CuGe2P3 (space group Cc) was studied in HSEsol, where its calculated smallest direct gap equals 1.050 eV. As measured, CuGe2P3 (E1, F-43m) has an optical gap of 0.9 eV (powder, 300 K, diffuse reflection).
SrRu2Ge3 (space group Cmcm) was studied in r²SCAN, where its shortest Ru–Ge bond length equals 2.46 Å and its shortest Sr–Ge bond length equals 3.13 Å.
Within PBEsol, LaAuPdGe2 (space group I-4m2) is found to have an incompressibility of 112 GPa.
Mo2Cr3C2 (space group C2/m) was studied in r²SCAN, where its L* equals 81, its a* value equals 1, its b* coordinate in CIELAB colour space equals 1 and its CIELAB chroma equals 2.
Within r²SCAN, V3W3Mo (space group P-1) is found to have a C44 of 116 GPa, a C55 of 89.7 GPa, a C66 of 84.4 GPa, a C14 of 2.1 GPa, a C15 of -36.2 GPa and a C16 of -6.1 GPa.
Within r²SCAN, NdB4 (space group P4/mbm) is found to have a mean on-site interatomic force constant (IFC) for Nd of 176 N/m and a mean on-site interatomic force constant (IFC) for B of 292 N/m.
Within r²SCAN, YSc5Rh4 (space group P4/mmm) is found to have an ωp of 3.11 eV, a √⟨v_F²⟩ of 3.14 ×10⁵ m/s, an interconnect figure of merit ρλ of 17.7 ×10⁻¹⁶ Ω m², a lowest Drude plasma frequency of 2.95 eV, a maximum plasma frequency of 3.18 eV and a figure of merit ρλ along the optimal transport axis of 17.5 ×10⁻¹⁶ Ω m².
Zr2CoN2 (space group I4/mmm) was studied in PBEsol, where its calculated electronic band gap equals 0.00 eV.
An Al-for-Si substitution in 2H-silicon carbide was studied in r²SCAN with HSE06 band edges, where its acceptor ionization energy (0/−1) equals 0.16 eV and its (0/−1) defect level below the bottom of the conduction band equals 3.00 eV. In experiments on SiC (6H, P63mc), the defect level above the valence band is 239 meV (for Al, acceptor, h site (Si site)). In experiments on SiC (phase not stated), the defect level above the valence band is 0.28 eV (for Al, acceptor, optical depth, first of three centers, photoionization).
Mn2Pd3Sb (space group P-3m1) was studied in r²SCAN, where its 3d orbital population per Mn atom (occupied states) equals 5.4, its mean energy of the filled manganese 3d states measured from the Fermi level equals -3.48 eV, its 4d orbital population per Pd atom (occupied states) equals 9.4, its mean energy of the filled palladium 4d states measured from the Fermi level equals -3.43 eV, its 5s orbital population per Sb atom (occupied states) equals 1.6 and its mean energy of the filled antimony 5s states measured from the Fermi level equals -10.34 eV.
Within r²SCAN, Na2HgCdF8 (space group P-1) is found to have a spin polarization ratio at the Fermi level of 100 %.
Within rVV10, Si2Te (space group Cmcm) (under 8 GPa pressure) is found to have a min. optical phonon freq. at Γ (imag. as negative) of 15.15 1/cm.
Within PET-OMat-S (machine-learned potential), Sr2Mg2PdPtSi4 (space group C222) is found to have a polycrystalline shear wave velocity of 2.962 km s⁻¹ and an elastic-constant Debye temperature TD of 361.5 K.
CdAl4As4S (space group R3m) was studied in r²SCAN, where its electron Fröhlich coupling constant equals 0.366, its electron-polaron binding energy Eb equals 15 meV, its m*_pol (electron) equals 0.37 m_e, its hole Fröhlich parameter αh equals 0.533, its polaron binding energy for holes equals 22 meV and its hole polaron effective mass equals 1.0 m_e.
Within HSE06, MgNiCo2O6 (space group P-1) is found to have a maximum absolute local magnetic moment on Ni (atomic-sphere integration) of 1.68 μB and a maximum absolute local magnetic moment on Co (atomic-sphere integration) of 0.92 μB.
Within r²SCAN, La3YAl4 (space group P4/mmm) (remark: metallic, and in good metals electrons carry most of the heat) is found to have a K/G of 1.65, a longitudinal elastic wave velocity (vl) of 4.52 km s⁻¹, a S-wave velocity VS of 2.62 km s⁻¹, a Debye velocity of 2.90 km s⁻¹, a Debye temperature TD of 290 K and a minimum lattice contribution to the thermal conductivity of 0.61 W m⁻¹ K⁻¹.
Within r²SCAN with HSE06 band edges, H at an interstitial site in paracostibite cobalt antimony sulfide is found to have a (+1/0) defect level above the top of the valence band of 0.99 eV and a donor ionization energy (+1/0) of 0.01 eV.
Within r²SCAN, MgIr2In4 (space group R-3m) is found to have a formation energy of -0.25 eV/atom.
Within r²SCAN, Ca4Al2Sn5 (space group P2/m) is found to have an interband ε2 at 0.5 eV of 45, an interband ε2 at 0.75 eV of 30, an interband ε2 at 1 eV of 24, an interband ε2 at 1.25 eV of 23, an interband ε2 at 1.5 eV of 21 and an interband ε2 at 2 eV of 23.
Tl4PaU3S12 (space group Im-3m) was studied in r²SCAN+rVV10, where its principal EFG component Vzz at the Tl site equals 0.24 ×10²¹ V/m², its asymmetry parameter of the electric field gradient at Tl equals 0.00 and its principal EFG component Vzz at the Pa site equals 0.00 ×10²¹ V/m².
a-Al0.85W0.15O1.725 was studied in r²SCAN+rVV10 (remark: a learned potential made the glass), where its site-averaged Al Born charge equals 2.89 e, its site-averaged O Born charge equals -1.86 e and its site-averaged W Born charge equals 5.00 e.
Ba2Ag2Te2Se (space group C2/m) was studied in PBEsol+D3(BJ), where its calculated smallest direct gap equals 1.056 eV.
Within r²SCAN, NbFeRuIr (space group Pmmm) is found to have a density of states at the Fermi level with spin-orbit coupling of 0.59 per eV per atom and an E_coh (SOC) of 6.17 eV/atom.
a-Zn–Ge–Sn–O (18.1 at.% Zn, 11.4 at.% Ge, 9.8 at.% Sn and 60.6 at.% O) was studied in r²SCAN+rVV10 (remark: a learned potential made the glass), where its site-averaged Ge Born charge equals 3.46 e, its site-averaged O Born charge equals -1.96 e, its site-averaged Sn Born charge equals 4.02 e and its site-averaged Zn Born charge equals 2.19 e.